DFT results

r2SCAN predicts that GeScGaTe4 in I-4 has a unit cell volume of 494.8 Å³, a number of formula units Z of 2 and a volume per atom of 35.34 Å³.
r2SCAN predicts that Sc5SiS5 in C2/m has a unit cell volume of 434.7 Å³ and a number of formula units Z of 2.
PET-OMat-S (machine-learned potential) gives NaSb in F-43m a unit cell volume (8 atoms) of 373.5 Å³.
B3LYP+SOC predicts that Nb2Ru3Sn2 in R3m has a unit cell volume (hexagonal axes) of 376.6 Å³ and a number of formula units Z of 3.
PET-OMat-S (machine-learned potential) predicts that GaFe in Pm-3m has a unit cell volume (Z = 1) of 24.23 Å³ and a volume per atom of 12.11 Å³.
HSE06 predicts that AgCuAl2Se4 in I-42m has a unit cell volume of 372.4 Å³ and a number of formula units Z of 2.
PBE gives Ti3NbFe2B in Fd-3m a unit cell volume of 1561 Å³, a number of formula units Z of 16 and a volume per atom of 13.94 Å³.
r²SCAN+rVV10 predicts that Cu3Te2Se in Pmmn has a unit cell volume of 255.0 Å³ and a number of atoms in the cell of 12.